formula & symmetry & theory & result \\
\hline
CsSrHoCl6 & P312 & r²SCAN+rVV10 & magnitude of the Sr quadrupole coupling constant 14.4 MHz; highest nuclear quadrupole resonance frequency of strontium 2.40 MHz; V$_{zz}$(Cl) 3.09 ×10²¹ V/m²; η$_Q$(Cl) 0.60; magnitude of the Cl quadrupole coupling constant 6.11 MHz; highest nuclear quadrupole resonance frequency of chlorine 3.23 MHz \\
BaZn$_2$In & R3m, No. 160 & DFT-r2SCAN & magnitude of the In quadrupole coupling constant 28.8 MHz; highest nuclear quadrupole resonance frequency of indium 4.81 MHz \\
KNaHfTe$_3$ & C2/m, No. 12 & r²SCAN+rVV10 & magnitude of the Hf quadrupole coupling constant 206 MHz; highest nuclear quadrupole resonance frequency of hafnium 43.7 MHz \\
Sr4Nb3MoO12 & Im-3m & r²SCAN+U & magnitude of the Nb quadrupole coupling constant 31.7 MHz; highest nuclear quadrupole resonance frequency of niobium 5.28 MHz; V$_{zz}$(Mo) 0.00 ×10²¹ V/m² \\
Ba$_6$BiAs$_2$P & P2$_1$/c, No. 14 & r²SCAN+rVV10 & magnitude of the As quadrupole coupling constant 37.0 MHz; highest nuclear quadrupole resonance frequency of arsenic 20.2 MHz; V$_{zz}$(P) 2.32 ×10²¹ V/m²; η$_Q$(P) 1 \\
ScHfGa$_2$ & P4/mmm, No. 123 & DFT-r2SCAN & magnitude of the Hf quadrupole coupling constant 899 MHz; highest nuclear quadrupole resonance frequency of hafnium 193 MHz; V$_{zz}$(Ga) -8.92 ×10²¹ V/m²; η$_Q$(Ga) 0.00; magnitude of the Ga quadrupole coupling constant 36.9 MHz; highest nuclear quadrupole resonance frequency of gallium 18.4 MHz \\
SrAg$_4$Ga & Cmmm, No. 65 & DFT-r2SCAN & magnitude of the Ga quadrupole coupling constant 8.23 MHz; highest nuclear quadrupole resonance frequency of gallium 4.15 MHz \\
SrCuScSe$_3$ & P2$_1$/m, No. 11 & DFT-r2SCAN & magnitude of the Cu quadrupole coupling constant 6.13 MHz; highest nuclear quadrupole resonance frequency of copper 3.16 MHz; V$_{zz}$(Sc) -1.06 ×10²¹ V/m²; η$_Q$(Sc) 0.46; magnitude of the Sc quadrupole coupling constant 5.66 MHz; highest nuclear quadrupole resonance frequency of scandium 1.19 MHz \\